Calculated properties

[r2SCAN] Ru5PdAl6 [Immm, no. 71]: energy below which phonons contribute half of the electrical resistivity at 77 K = 19 meV